Task: estimate the r2SCAN meta-GGA result for ZrHf<sub>3</sub>C<sub>3</sub>N in Pm-3m, no. 221 (face: (3 1 1)).
Answer: {311} Wulff area fraction 0.0 %